DFT (r2SCAN) gives NaInSnS4 (space group Pmma) a density ρ of 3.78 g/cm³, an energy above the convex hull of competing phases of 9 meV/atom and a cohesive energy per atom of 3.50 eV atom⁻¹. Experimentally, NaInSnS4 (hexagonal) has a density of 3.102 g/cm³ (calculated from X-ray cell). rVV10 gives Ge2As2Te5 (space group P-3m1, #164) (-1.2% (0001) biaxial strain) a calculated minimum direct energy gap of 0.434 eV.